* GaBiTe2 (R-3m): PET-OMat-S (machine-learned potential) unit cell volume (hexagonal axes, Z = 3) 380.3 Å³
* Lu2CCl2 (R-3m): r2SCAN+D3(BJ) unit-cell volume (hexagonal axes) 301.5 Å³, number of formula units Z 3, volume per atom 20.10 Å³
* GeSi7C7Sn (P3m1): GGA-PBEsol cell volume V (16 atoms) 191.2 Å³, volume per atom 11.95 Å³
* Al (Im-3m): rSCAN unit cell volume 32.48 Å³, number of atoms in the cell 2
* FrNa2P (Pmmn): r²SCAN volume of the conventional unit cell (Z = 2) 262.3 Å³
* CaAl2O4 (Cmcm): r²SCAN unit cell volume 265.8 Å³, number of formula units Z 4, volume per atom 9.491 Å³
* Nb9O18I10 (C2/m): r2SCAN+rVV10 cell volume V 2938 Å³, number of atoms in the cell 148
* LiSiB6 (Cmce): r²SCAN volume of the unit cell 563.8 Å³, number of formula units Z 8
* C4H6Cl10Ge4 (P-1): PET-MAD-S 1.6+D3(BJ) (machine-learned potential) unit cell volume (Z = 1) 464.4 Å³, volume per atom 19.35 Å³
* Ru2Cu3Al5 (C2/m): MACE-MPA-0 (machine-learned potential) unit cell volume (Z = 2) 287.5 Å³
* In2GaAlO6 (R3): PBE+D3 conventional cell volume (hexagonal axes) 335.4 Å³, number of formula units Z 3
* rock-salt RbCl (Fm-3m): PET-OMAD-S (machine-learned potential) volume of the conventional unit cell (8 atoms) 280.1 Å³, volume per atom 35.02 Å³
* Zr3W2 (I4/mmm): r2SCAN+SOC unit-cell volume (Z = 2) 198.2 Å³
* ScTiN2 (P4/mmm): SevenNet-0 (machine-learned potential) unit cell volume (4 atoms) 41.82 Å³, volume per atom 10.46 Å³
* CdZrCu4 (F-43m): WC unit cell volume (24 atoms) 339.5 Å³
* hexagonal CdSe: PET-MAD-S 1.6 (machine-learned potential) unit cell volume (Z = 2) 115.4 Å³
* MnC2O5 (Fdd2): GGA-PBE volume of the conventional unit cell 1134 Å³, number of formula units Z 8
* RuPtAgAl (F-43m): TM cell volume V (16 atoms) 234.5 Å³
* Ir4HgGa3 (P4/mmm): r²SCAN volume of the unit cell 118.5 Å³, number of atoms in the cell 8
* HfZr4Rh (C2/m): r²SCAN unit cell volume (Z = 2) 251.8 Å³, volume per atom 20.98 Å³
* MgCd2SeTe2 (P3m1): MS-PBEl unit cell volume 196.1 Å³, number of atoms in the cell 6
* Mg2Zn5S7 (R3m): HSE unit cell volume (hexagonal axes) 870.2 Å³, number of formula units Z 3
* Hf3Ti (Pm-3m): RPBE unit-cell volume 87.71 Å³, number of formula units Z 1
* LaRhPdSi2 (I-4m2): r²SCAN cell volume (10 atoms) 178.4 Å³